Simulation summary

| compound | symmetry | functional | calculated bandgap energy [eV] |
|---|---|---|---|
| NaPCO | R3m, No. 160 | LAK | 2.78 |